Calculations on Fe (Fm3̄m, No. 225) with RPBE (remark: doubtful) yield a cell volume V (4 atoms) of 41.91 Å³ and a volume per atom of 10.48 Å³.